First-principles data

Li₉Mg₃Zn₂ in Immm by r2SCAN+rVV10 -> formation enthalpy -0.04 eV atom⁻¹